Calculated properties

[r2SCAN meta-GGA] IrOsTa [I41/amd, #141], along: 0 0 1: ideal tensile strength along the c axis = 43.2 GPa, strain at ultimate tensile strength (UTS) = 16 %